DFT results

Au3Ag [Pmm2]; r2SCAN-L; unit cell volume (4 atoms) 72.06 Å³
Zr2Sn [P-62m]; DFT (r2SCAN); cell volume 207.9 Å³; number of formula units Z 3